First-principles data

We ran DFT (PBEsol) on HfOsAs (P6̄2m, hexagonal) and found that its unit cell volume is 144.2 Å³, its number of formula units Z is 3 and its volume per atom is 16.02 Å³.
When Rb₄MnO₃ (P1̄, triclinic) is calculated with PBE+U, the unit cell volume (16 atoms) is 404.6 Å³ and the volume per atom is 25.29 Å³.
We ran DFT (PBEsol) on hexagonal diamond (carbon) and found that its unit cell volume is 22.55 Å³ and its number of atoms in the cell is 4.
We ran DFT (r2SCAN) on HfGe (Pnma, orthorhombic) and found that its unit cell volume (8 atoms) is 145.3 Å³ and its volume per atom is 18.16 Å³.
We ran DFT (r2SCAN) on ZrNiAl (P6̄2m, hexagonal) and found that its unit cell volume is 142.5 Å³ and its number of formula units Z is 3.
When Cs2NbI6 (Fm-3m) is calculated with vdW-DF3-opt1, the unit cell volume is 1446 Å³ and the number of atoms in the cell is 36.
When NiAs-type scandium monotelluride is calculated with r2SCAN+rVV10, the unit cell volume (4 atoms) is 101.5 Å³.
When AgTaO3 (R3c) is calculated with revTPSS, the unit cell volume (hexagonal axes, Z = 6) is 364.2 Å³.
When GdRh₃B₂ (P6/mmm, hexagonal) is calculated with r2SCAN+rVV10, the unit cell volume (6 atoms) is 78.24 Å³.
We ran r2SCAN+rVV10 on bismuth monoselenide (I4/mmm, tetragonal) and found that its unit cell volume is 240.2 Å³ and its number of atoms in the cell is 8.
When SrAgAs (P6₃/mmc, hexagonal) is calculated with HSEsol, the unit cell volume (Z = 2) is 144.7 Å³.
We ran DFT (PBEsol) on Ca2AgGaTe4 (I-42m) and found that its unit cell volume (Z = 2) is 576.8 Å³.
We ran r2SCAN50 on 84R-carborundum (R3m, rhombohedral) and found that its unit cell volume (hexagonal axes, Z = 84) is 1692 Å³.
When Ta₂IrCo₅ (Amm2, orthorhombic) is calculated with HISS, the unit cell volume is 192.3 Å³ and the number of atoms in the cell is 16.
When Au2IBr (Cmme) is calculated with r2SCAN+rVV10, the unit cell volume is 473.1 Å³, the number of formula units Z is 4 and the volume per atom is 29.57 Å³.
We ran MACE-MPA-0 (machine-learned potential) on sodium metaantimonate (Cmcm, orthorhombic) and found that its unit cell volume is 473.0 Å³ and its number of formula units Z is 8.
When chalcopyrite silver aluminum diselenide is calculated with HSE06+D3, the unit cell volume (Z = 4) is 378.6 Å³.
When Sc₂O₂Se (I4/mmm, tetragonal) is calculated with DFT (PBE), the unit cell volume is 150.1 Å³ and the number of formula units Z is 2.
When DyRh₄In₃ (I4/mmm, tetragonal) is calculated with DFT (r2SCAN), the unit cell volume (16 atoms) is 274.1 Å³.
We ran rigid-ion Morse (force field) on Ge₃SiO₈ (P2/m, monoclinic) and found that its unit cell volume is 109.6 Å³, its number of formula units Z is 1 and its volume per atom is 9.134 Å³.
We ran PET-MAD-S 1.6 (machine-learned potential) on BeCdHgZnS₄ (Pm, monoclinic) and found that its unit cell volume (8 atoms) is 166.9 Å³.
We ran DFT (r2SCAN) on Hf₃Ru₆InGa₂ (Immm, orthorhombic) and found that its unit cell volume (Z = 2) is 375.0 Å³.
When PdAs₂F₈ (C2/m, monoclinic) is calculated with r2SCAN+rVV10, the unit cell volume (22 atoms) is 332.4 Å³.
When Tl-2212 (TBCCO-2212) is calculated with DFT (r2SCAN), the unit cell volume (30 atoms) is 443.4 Å³.